Computed values

crystal; space group; method; result
Cu2Mg3O2(AsO4)2; P-1; r2SCAN+U; "modulus of rigidity 38.7 GPa; E-modulus 97.9 GPa"
Y4Pt2Zn; R-3m; r2SCAN; "modulus of rigidity 30.5 GPa; E-modulus 81.6 GPa; Poisson ratio (ν) 0.34; crystallographic density Dx 8.04 g/cc; bulk modulus 84.3 GPa; universal anisotropy index A^U 0.58"